Computed values

Within DFT-r2SCAN, SrSc2(SeO3)4 (P-1) is found to have an optical dielectric constant of 3.37, a refractive index n of 1.84, a birefringence of 0.137, a normal-incidence reflectivity from ε_∞ of 0.087, an electronic polarizability of 30.4 Å³ per formula unit and a highest polar longitudinal optical phonon frequency of 882 1/cm. Within DFT-r2SCAN, monoclinic ZnSrB2O5 (C2, no. 5) is found to have an optical dielectric constant of 2.88, an ε_0 − ε_∞ of 4.97, a refractive index n of 1.70, a birefringence of 0.115, a normal-incidence reflectivity from ε_∞ of 0.067 and an electronic polarizability of 9.78 Å³ per formula unit. Within r²SCANh, baddeleyite-type niobium oxynitride is found to have an optical dielectric constant of 8.62, a min. optical phonon freq. (Γ point) of 154 1/cm and a frequency of the highest optical mode at the Γ point (LO–TO splitting included) of 826 1/cm. triclinic V6Fe4Mn3O24 (P-1, no. 2) was studied in r²SCAN+U and HSE06, where its optical dielectric constant equals 4.55, its ε_0 − ε_∞ equals 9.21, its refractive index n equals 2.13, its birefringence equals 0.058, its normal-incidence reflectivity from ε_∞ equals 0.131 and its electronic polarizability equals 60.9 Å³ per formula unit. orthorhombic YNiSO7H3 (Pnma, no. 62) was studied in DFT-HSE06, where its optical dielectric constant equals 2.87, its refractive index n equals 1.69, its birefringence equals 0.017, its normal-incidence reflectivity from ε_∞ equals 0.066 and its electronic polarizability equals 11.9 Å³ per formula unit. rhombohedral YAgSe2O8 (R-3, no. 148) was studied in DFT-r2SCAN (remark: has imaginary modes), where its optical dielectric constant equals 3.22, its refractive index n equals 1.79, its birefringence equals 0.011, its normal-incidence reflectivity from ε_∞ equals 0.081, its electronic polarizability equals 17.0 Å³ per formula unit and its highest polar longitudinal optical phonon frequency equals 970 1/cm. hexagonal gallium(II) sulfide (P-6m2, no. 187) was studied in r²SCAN and r²SCAN+rVV10, where its optical dielectric constant equals 5.90, its ε_0 − ε_∞ equals 2.20, its refractive index n equals 2.43, its birefringence equals 0.317, its normal-incidence reflectivity from ε_∞ equals 0.174 and its electronic polarizability equals 6.38 Å³ per formula unit. Measurements on GaS (P63/mmc) find a refractive index of 2.715 (at 633 nm). Measurements on GaS (hexagonal, P63/mmc) find an electronic permittivity of 6.7 (in the basal plane). La2NiPtO6 (C2/m) was studied in DFT-HSE06, where its optical dielectric constant equals 5.38, its refractive index n equals 2.32, its birefringence equals 0.064, its normal-incidence reflectivity from ε_∞ equals 0.158 and its electronic polarizability equals 17.6 Å³ per formula unit.